Compound; Space group; Method; Unit cell volume [Å³]; Number of formula units Z; Volume per atom [Å³]
PbBi; P4/mmm; rSCAN; 63.55; 1; 31.77